{"compound": "SrBi₂O₆", "space_group": "P-31m, trigonal", "method": "DFT (r2SCAN)", "zz component of the Sr electric-field-gradient tensor in its principal axis system [×10²¹ V/m²]": -1.76, "η of the EFG at Sr": 0.00, "magnitude of C_Q(Sr) [MHz]": 13.0, "highest zero-field quadrupole resonance frequency of the Sr nuclei [MHz]": 2.17, "zz component of the Bi electric-field-gradient tensor in its principal axis system [×10²¹ V/m²]": 11.6, "η of the EFG at Bi": 0.00}